First-principles data

With DFT-r2SCAN, we obtain for Ti2Ni2IrPdAl2 [P-4m2] an electrons per atom (filled shells, Ti 3d) of 2.9, a band centre from the Fermi level (filled shells, Ti 3d) of -2.80 eV, an electrons per atom (filled shells, Ni 3d) of 8.9, a band centre from the Fermi level (filled shells, Ni 3d) of -2.41 eV, an electrons per atom (filled shells, Ir 5d) of 8.0 and a band centre from the Fermi level (filled shells, Ir 5d) of -3.89 eV.
Calculations on tetragonal Sn4Ir3NiLa2 [P-4m2] with DFT-r2SCAN yield an electrons per atom (filled shells, Ir 5d) of 8.2, a band centre from the Fermi level (filled shells, Ir 5d) of -2.54 eV, an electrons per atom (filled shells, Sn 5s) of 1.3, a band centre from the Fermi level (filled shells, Sn 5s) of -7.98 eV, an electrons per atom (filled shells, Sn 5p) of 2.7 and a band centre from the Fermi level (filled shells, Sn 5p) of -3.31 eV.
Calculations on defect chalcopyrite cadmium gallium telluride with r²SCAN+rVV10 yield an electrons per atom (filled shells, Cd 4d) of 10, a band centre from the valence band top (filled shells, Cd 4d) of -8.40 eV, an electrons per atom (filled shells, Ga 4s) of 1.1, a band centre from the valence band top (filled shells, Ga 4s) of -6.90 eV, an electrons per atom (filled shells, Ga 4p) of 1.9 and an electrons per atom (filled shells, Te 5s) of 1.7.
Calculations on tetragonal Sn2PtSrSi [I4mm] with DFT-r2SCAN yield an electrons per atom (filled shells, Si 3p) of 3.0 and a band centre from the Fermi level (filled shells, Si 3p) of -3.32 eV.
Calculations on tetragonal Cu2AgSbS4 [I-42m] with DFT-r2SCAN yield an electrons per atom (filled shells, Ag 4d) of 9.8, a band centre from the Fermi level (filled shells, Ag 4d) of -3.78 eV, an electrons per atom (filled shells, Cu 3d) of 9.7, a band centre from the Fermi level (filled shells, Cu 3d) of -2.11 eV, an electrons per atom (filled shells, Sb 5s) of 1.5 and a band centre from the Fermi level (filled shells, Sb 5s) of -11.26 eV.
Calculations on tetragonal AuPtSr2 [P4/mmm] with DFT-r2SCAN yield an electrons per atom (filled shells, Pt 5d) of 9.6, a band centre from the Fermi level (filled shells, Pt 5d) of -2.65 eV, an electrons per atom (filled shells, Au 5d) of 9.9 and a band centre from the Fermi level (filled shells, Au 5d) of -4.66 eV.
With r²SCAN+U, we obtain for tetragonal Mn5Si3O12 [I4_1/a] an electrons per atom (filled shells, Mn 3d) of 5.0, a band centre from the valence band top (filled shells, Mn 3d) of -3.10 eV, an electrons per atom (filled shells, Si 3p) of 0.9, a band centre from the valence band top (filled shells, Si 3p) of -5.63 eV, an electrons per atom (filled shells, O 2p) of 5.2 and a band centre from the valence band top (filled shells, O 2p) of -4.13 eV.
With DFT-r2SCAN, we obtain for hexagonal Cu2Sr2AsP [P-6m2] an electrons per atom (filled shells, P 3p) of 4.7 and a band centre from the Fermi level (filled shells, P 3p) of -3.38 eV.
Calculations on ZnMn3F8 [C222] with r²SCAN+U yield an electrons per atom (filled shells, Zn 3d) of 10, a band centre from the valence band top (filled shells, Zn 3d) of -4.64 eV, an electrons per atom (filled shells, Mn 3d) of 5.1, a band centre from the valence band top (filled shells, Mn 3d) of -1.73 eV, an electrons per atom (filled shells, F 2p) of 5.8 and a band centre from the valence band top (filled shells, F 2p) of -4.30 eV.
With DFT-r2SCAN, we obtain for ZrTaW4 [F-43m] an electrons per atom (filled shells, Zr 4d) of 3.0, a band centre from the Fermi level (filled shells, Zr 4d) of -2.26 eV, an electrons per atom (filled shells, Ta 5d) of 3.8, a band centre from the Fermi level (filled shells, Ta 5d) of -2.20 eV, an electrons per atom (filled shells, W 5d) of 5.0 and a band centre from the Fermi level (filled shells, W 5d) of -2.80 eV.
Calculations on orthorhombic IrMoSi [Pnma] with DFT-r2SCAN yield an electrons per atom (filled shells, Mo 4d) of 5.3, a band centre from the Fermi level (filled shells, Mo 4d) of -2.75 eV, an electrons per atom (filled shells, Ir 5d) of 8.0, a band centre from the Fermi level (filled shells, Ir 5d) of -4.03 eV, an electrons per atom (filled shells, Si 3p) of 2.8 and a band centre from the Fermi level (filled shells, Si 3p) of -4.88 eV.
With DFT-r2SCAN, we obtain for Cu4AuSb [F-43m] an electrons per atom (filled shells, Sb 5p) of 3.6 and a band centre from the Fermi level (filled shells, Sb 5p) of -4.41 eV.
Calculations on tetragonal Sn4Ga3CaBa2 [P-4m2] with DFT-r2SCAN yield an electrons per atom (filled shells, Ba 5p) of 6.0, a band centre from the Fermi level (filled shells, Ba 5p) of -14.13 eV, an electrons per atom (filled shells, Ga 4s) of 1.4, a band centre from the Fermi level (filled shells, Ga 4s) of -6.09 eV, an electrons per atom (filled shells, Ga 4p) of 2.2 and a band centre from the Fermi level (filled shells, Ga 4p) of -3.23 eV.
With r²SCAN+rVV10, we obtain for monoclinic Bi6InCa2 [C2/m] an electrons per atom (filled shells, In 5s) of 1.5, a band centre from the Fermi level (filled shells, In 5s) of -5.00 eV, an electrons per atom (filled shells, In 5p) of 2.0, an electrons per atom (filled shells, Bi 6s) of 1.9, a band centre from the Fermi level (filled shells, Bi 6s) of -10.69 eV and an electrons per atom (filled shells, Bi 6p) of 3.4.
Calculations on Sc4Bi3 [I-43d] with r²SCAN+rVV10 yield an electrons per atom (filled shells, Sc 3d) of 1.9, a band centre from the Fermi level (filled shells, Sc 3d) of -1.94 eV, an electrons per atom (filled shells, Bi 6s) of 1.7, a band centre from the Fermi level (filled shells, Bi 6s) of -11.58 eV, an electrons per atom (filled shells, Bi 6p) of 4.0 and a band centre from the Fermi level (filled shells, Bi 6p) of -3.18 eV.
Calculations on trigonal Al3Pt2 [P-3m1] with DFT-r2SCAN yield an electrons per atom (filled shells, Pt 5d) of 9.0, a band centre from the Fermi level (filled shells, Pt 5d) of -4.48 eV, an electrons per atom (filled shells, Al 3p) of 2.1 and a band centre from the Fermi level (filled shells, Al 3p) of -4.32 eV.
With r²SCAN+rVV10, we obtain for monoclinic MoVTe4 [Cm] an electrons per atom (filled shells, Te 5p) of 4.1 and a band centre from the Fermi level (filled shells, Te 5p) of -3.11 eV.
Calculations on LaMgPdZn2 [Imm2] with DFT-r2SCAN yield an electrons per atom (filled shells, Zn 3d) of 10 and a band centre from the Fermi level (filled shells, Zn 3d) of -7.39 eV.
With DFT-r2SCAN, we obtain for Sc11Mg9Pd4 [Cmmm] an electrons per atom (filled shells, Sc 3d) of 2.0, a band centre from the Fermi level (filled shells, Sc 3d) of -1.27 eV, an electrons per atom (filled shells, Pd 4d) of 9.3 and a band centre from the Fermi level (filled shells, Pd 4d) of -3.74 eV.
With r²SCAN+rVV10, we obtain for In2BiSb [P-4m2] an electrons per atom (filled shells, In 5s) of 1.2, a band centre from the Fermi level (filled shells, In 5s) of -5.78 eV, an electrons per atom (filled shells, In 5p) of 1.8, an electrons per atom (filled shells, Bi 6s) of 1.6, a band centre from the Fermi level (filled shells, Bi 6s) of -10.96 eV and an electrons per atom (filled shells, Bi 6p) of 3.4.
With DFT-r2SCAN, we obtain for orthorhombic CsVO8N2 [P2_12_12_1] an electrons per atom (filled shells, Cs 5p) of 6.0, a band centre from the valence band top (filled shells, Cs 5p) of -5.44 eV, an electrons per atom (filled shells, V 3d) of 2.9, a band centre from the valence band top (filled shells, V 3d) of -3.32 eV, an electrons per atom (filled shells, N 2p) of 1.8 and a band centre from the valence band top (filled shells, N 2p) of -7.56 eV.
With DFT-r2SCAN, we obtain for tetragonal HfScAs2 [I4_1/amd] an electrons per atom (filled shells, Sc 3d) of 1.9, a band centre from the Fermi level (filled shells, Sc 3d) of -3.20 eV, an electrons per atom (filled shells, Hf 5d) of 3.0, an electrons per atom (filled shells, As 4s) of 1.5, a band centre from the Fermi level (filled shells, As 4s) of -11.86 eV and an electrons per atom (filled shells, As 4p) of 3.9.
Calculations on Ta5Mo4Ni [P4/mmm] with DFT-r2SCAN yield an electrons per atom (filled shells, Ta 5d) of 3.9, a band centre from the Fermi level (filled shells, Ta 5d) of -2.30 eV, an electrons per atom (filled shells, Mo 4d) of 5.3, a band centre from the Fermi level (filled shells, Mo 4d) of -2.11 eV, an electrons per atom (filled shells, Ni 3d) of 8.7 and a band centre from the Fermi level (filled shells, Ni 3d) of -2.59 eV.
Calculations on rhombohedral Ga6CuIrBa2 [R-3m] with DFT-r2SCAN yield an electrons per atom (filled shells, Ba 5p) of 5.9, a band centre from the Fermi level (filled shells, Ba 5p) of -14.00 eV, an electrons per atom (filled shells, Ir 5d) of 8.1, a band centre from the Fermi level (filled shells, Ir 5d) of -3.10 eV, an electrons per atom (filled shells, Cu 3d) of 9.7 and a band centre from the Fermi level (filled shells, Cu 3d) of -3.55 eV.